We ran SevenNet-l3i5 (machine-learned potential) on rock-salt CdO (under biaxial strain of +1.6% in the (001) plane, other dimensions fixed) and found that its energy difference ΔE with respect to the unstrained lattice is 5.789 meV atom⁻¹ and its average in-plane normal stress (+ tensile, − compressive) is 4.042 GPa.

When akimotoite (MgSiO3) (R-3) (+6.75% shear strain between [11-20] and [0001]) is calculated with DFT-PBEsol, the energy difference ΔE with respect to the unstrained lattice is 12.85 meV atom⁻¹ and the shear stress component is 6.857 GPa.

We ran MACE-MPA-0 (machine-learned potential) on Pd2NiSi4 (C2/m, #12) (uniaxial strain ε = -1.6% along [100]) and found that its energy difference ΔE with respect to the unstrained lattice is 0.842 meV atom⁻¹ and its axial stress under uniaxial loading (tensile positive) is -1.103 GPa.

We ran DFT-PBEsol on Bi2O2Se (I4/mmm, #139) (uniaxial strain ε = -0.5% along [100]) and found that its energy difference ΔE with respect to the unstrained lattice is 0.173 meV atom⁻¹ and its axial stress under uniaxial loading (tensile positive) is -0.609 GPa.

We ran LAK on NiPt3Si8 (Pm-3m, #221) ((110)-plane biaxial strain: +2.4%) (remark: doubtful) and found that its energy difference ΔE with respect to the unstrained lattice is 9.984 meV atom⁻¹.

We ran DFT-PBEsol on ordered Ta1.5Nb0.5O5 (P1, #1) (+3% axial strain along [100] at fixed cross-section) and found that its energy difference ΔE with respect to the unstrained lattice is 6.419 meV atom⁻¹ and its axial stress under uniaxial loading (tensile positive) is 6.104 GPa.

We ran PET-MAD-S 1.6 (machine-learned potential) on chalcostibite CuSbS2 (Pnma, #62) ((001)-plane biaxial strain: -0.5%) and found that its energy difference ΔE with respect to the unstrained lattice is 0.309 meV atom⁻¹ and its average in-plane normal stress (+ tensile, − compressive) is -0.476 GPa.

When Ba2HgAs2 (Cmc21, #36) ((001)-plane biaxial strain: -0.8%) is calculated with DFT (r2SCAN), the energy difference ΔE with respect to the unstrained lattice is 0.939 meV atom⁻¹ and the average in-plane normal stress (+ tensile, − compressive) is -0.520 GPa.

We ran PET-OMat-S (machine-learned potential) on U2Ni2In (P4/mbm, #127) ((001)-plane biaxial strain: +0.8%) and found that its energy difference ΔE with respect to the unstrained lattice is 0.538 meV atom⁻¹ and its average in-plane normal stress (+ tensile, − compressive) is 0.536 GPa.

We ran DFT-PBEsol on cubic Mn3Ga (Fm-3m) (+3% biaxial strain in the (111) plane) and found that its energy difference ΔE with respect to the unstrained lattice is 21.39 meV atom⁻¹ and its average in-plane normal stress (+ tensile, − compressive) is 9.800 GPa.

When CdSiPBi (I212121, #24) (+2.4% axial strain along [010] at fixed cross-section) is calculated with r2SCAN+D4, the energy difference ΔE with respect to the unstrained lattice is 3.944 meV atom⁻¹ and the axial stress under uniaxial loading (tensile positive) is 1.966 GPa.

We ran DFT-PBEsol on CrInTe4 (P2/m) (-3% uniaxial strain along [010]) (remark: doubtful) and found that its energy difference ΔE with respect to the unstrained lattice is 3.310 meV atom⁻¹.

When dhcp Pd (uniaxial strain ε = +1.6% along [11-20]) is calculated with MACE-MPA-0 (machine-learned potential), the energy difference ΔE with respect to the unstrained lattice is 1.351 meV atom⁻¹ and the axial stress under uniaxial loading (tensile positive) is 1.636 GPa.

When CdGaSbS (R3m, #160) ((11-20)-plane biaxial strain: -2.4%) is calculated with DFT-PBEsol, the energy difference ΔE with respect to the unstrained lattice is 11.77 meV atom⁻¹ and the average in-plane normal stress (+ tensile, − compressive) is -2.618 GPa.

We ran r2SCAN+D3(BJ) on Li2H4O2BrI (Pmm2) (-1% uniaxial strain along [001]) and found that its energy difference ΔE with respect to the unstrained lattice is 0.156 meV atom⁻¹ and its axial stress under uniaxial loading (tensile positive) is -0.358 GPa.

We ran BEEF-vdW on Ag2HgSnS3Se (Cm, #8) (uniaxial strain ε = -2% along [010]) and found that its energy difference ΔE with respect to the unstrained lattice is 1.286 meV atom⁻¹ and its axial stress under uniaxial loading (tensile positive) is -0.746 GPa.

We ran r2SCAN+D3(BJ)-ATM on ZnMoO4 (P2/c, #13) (+3% axial strain along [001] at fixed cross-section) and found that its energy difference ΔE with respect to the unstrained lattice is 8.278 meV atom⁻¹ and its axial stress under uniaxial loading (tensile positive) is 7.978 GPa.

When AlB4N5 (I-4m2) (-2% uniaxial strain along [110]) is calculated with PET-MAD-S 1.6 (machine-learned potential), the energy difference ΔE with respect to the unstrained lattice is 4.084 meV atom⁻¹ and the axial stress under uniaxial loading (tensile positive) is -9.760 GPa.

When ordered RuSi0.75Ge0.25 (R3, #146) (uniaxial strain ε = -2.4% along [1-100]) is calculated with DFT (r2SCAN), the energy difference ΔE with respect to the unstrained lattice is 7.231 meV atom⁻¹ and the axial stress under uniaxial loading (tensile positive) is -7.324 GPa.

When HfSnSe4 (P-3m1, #164) ((0001)-plane biaxial strain: +1%) is calculated with DFT (LDA), the energy difference ΔE with respect to the unstrained lattice is 1.996 meV atom⁻¹ and the average in-plane normal stress (+ tensile, − compressive) is 1.382 GPa.

When BeZnSTe (R3m, #160) (uniaxial strain ε = +1.6% along [0001]) is calculated with mBEEF, the energy difference ΔE with respect to the unstrained lattice is 2.628 meV atom⁻¹ and the axial stress under uniaxial loading (tensile positive) is 2.275 GPa.

We ran SevenNet-0 (machine-learned potential) on Ca2AuCuP2 (P-6m2) (-1% biaxial strain in the (10-10) plane) and found that its energy difference ΔE with respect to the unstrained lattice is 1.090 meV atom⁻¹ and its average in-plane normal stress (+ tensile, − compressive) is -0.871 GPa.

When inverse perovskite Ca3SnO ((110)-plane biaxial strain: +0.75%) is calculated with WC, the energy difference ΔE with respect to the unstrained lattice is 1.063 meV atom⁻¹ and the average in-plane normal stress (+ tensile, − compressive) is 1.034 GPa.

When scheelite-type HfSiO4 ((110)-plane biaxial strain: -1.2%) is calculated with MACE-MPA-0 (machine-learned potential), the energy difference ΔE with respect to the unstrained lattice is 3.517 meV atom⁻¹ and the average in-plane normal stress (+ tensile, − compressive) is -4.794 GPa.